DFT results

With TM, we obtain for monoclinic aluminum titanium oxide Al2Ti2O7 (No. 15) a volume of the unit cell (Z = 4) of 517.9 Å³ and a volume per atom of 11.77 Å³.
With PBEsol, we obtain for orthorhombic Mg2InSbN4 (No. 31) a volume of the unit cell of 223.2 Å³ and a number of formula units Z of 2.
With PBEsol, we obtain for NaCl-type tin arsenide a volume of the unit cell (8 atoms) of 186.4 Å³.
With r2SCAN, we obtain for orthorhombic V-Pt compound V5Pt (No. 65) a volume of the unit cell of 161.4 Å³ and a number of atoms in the cell of 12.
Calculations on tetragonal ordered Ba0.5Sr0.5Hf0.5Ti0.5O3 (No. 82) with PBE yield a volume of the unit cell of 270.9 Å³ and a number of atoms in the cell of 20.
Calculations on trigonal zirconium titanium niobium nitride ZrTi4NbN6 (No. 156) with HSE06 yield a volume of the unit cell (Z = 1) of 119.1 Å³.
Calculations on Bi2Sb2SeTe5 (Cm) with PET-OMAD-S (machine-learned potential) yield a volume of the unit cell (20 atoms) of 634.6 Å³ and a volume per atom of 31.73 Å³.
With r2SCAN, we obtain for trigonal Zr3As2P (No. 164) a volume of the unit cell of 118.3 Å³ and a number of formula units Z of 1.
Calculations on cubic Mn-Pd-Li compound MnPd2Li (No. 225) with r2SCAN yield a volume of the unit cell of 228.2 Å³, a number of formula units Z of 4 and a volume per atom of 14.26 Å³.
Calculations on orthorhombic mercuric selenide (HgSe) (No. 62) with PBE yield a volume of the unit cell (Z = 4) of 254.8 Å³ and a volume per atom of 31.85 Å³.
With r2SCAN, we obtain for tetragonal Ta-Fe-Pt compound TaFe2Pt (No. 119) a volume of the unit cell (Z = 2) of 112.5 Å³.
Calculations on UTcC2 (Pnma) with r2SCAN yield a volume of the unit cell (16 atoms) of 194.2 Å³ and a volume per atom of 12.14 Å³.
Calculations on monoclinic ordered Mg0.2Cd0.6Zn0.2Te (No. 8) with PBEsol yield a volume of the unit cell (20 atoms) of 655.2 Å³.
With PBEsol, we obtain for cubic magnesium niobium oxide MgNbO3 (No. 221) a volume of the unit cell (5 atoms) of 61.65 Å³.
Calculations on Sr2CeO4 (Pbam) with HSE06 yield a volume of the unit cell (Z = 2) of 227.1 Å³ and a volume per atom of 16.22 Å³.
Calculations on monoclinic BaAs2P (No. 12) with HSE06 yield a volume of the unit cell of 429.9 Å³, a number of atoms in the cell of 16 and a volume per atom of 26.87 Å³.
Calculations on triclinic lithium cobalt vanadium fluoride LiCoVF7 (No. 2) with r2SCAN+U yield a volume of the unit cell (Z = 2) of 224.0 Å³.
Calculations on tetragonal iridium cobalt germanide IrCoGe4 (No. 123) with r2SCAN yield a volume of the unit cell (6 atoms) of 95.50 Å³.
With r2SCAN, we obtain for tetragonal disodium oxide (Na2O) (No. 136) a volume of the unit cell of 98.18 Å³ and a number of atoms in the cell of 6.
Calculations on monoclinic germanium monoselenide (GeSe) (No. 11) with optB86b-vdW yield a volume of the unit cell of 187.2 Å³ and a number of formula units Z of 4.
Calculations on triclinic Li2HgCl3I (No. 1) with r2SCAN yield a volume of the unit cell of 196.8 Å³ and a number of formula units Z of 1.
Calculations on tetragonal Ba8Sb5S (No. 82) with r2SCAN+rVV10 yield a volume of the unit cell of 1100 Å³ and a number of formula units Z of 2.
With Stillinger-Weber (force field), we obtain for monoclinic CdZn5STe4Se (No. 8) a volume of the unit cell (24 atoms) of 642.3 Å³.
With PBEsol, we obtain for cubic scandium indium bromide ScInBr6 (No. 225) a volume of the unit cell (32 atoms) of 1180 Å³.
Calculations on monoclinic CaSb2F12 (No. 5) with SevenNet-l3i5+D3(BJ) (machine-learned potential) yield a volume of the unit cell (30 atoms) of 453.3 Å³.
Calculations on orthorhombic Ru-Cu-Al compound RuCu4Al7 (No. 47) with MACE-MPA-0 (machine-learned potential) yield a volume of the unit cell of 193.9 Å³ and a number of atoms in the cell of 12.
With r2SCAN, we obtain for monoclinic zirconium titanium nitride Zr2TiN2 (No. 12) a volume of the unit cell of 270.0 Å³ and a number of atoms in the cell of 20.
With HSEsol, we obtain for monoclinic ordered BeSiSb1.875P0.125 (No. 5) a volume of the unit cell of 1491 Å³ and a number of atoms in the cell of 64.
With optPBE-vdW, we obtain for tetragonal Sr-Au-Sn compound SrAu2Sn2 (No. 139) a volume of the unit cell of 264.6 Å³ and a number of atoms in the cell of 10.
With r2SCAN, we obtain for orthorhombic Th-Pa-Ni-Ir compound Th8PaNi18Ir27 (No. 38) a volume of the unit cell of 1725 Å³, a number of formula units Z of 2 and a volume per atom of 15.97 Å³.
With PBEsol, we obtain for monoclinic lead cadmium tin sulfide Pb2CdSn3S6 (No. 12) a volume of the unit cell of 575.2 Å³, a number of atoms in the cell of 24 and a volume per atom of 23.97 Å³.
With LDA, we obtain for orthorhombic hafnium mercury nitride Hf2HgN (No. 63) a volume of the unit cell (Z = 4) of 247.7 Å³ and a volume per atom of 15.48 Å³.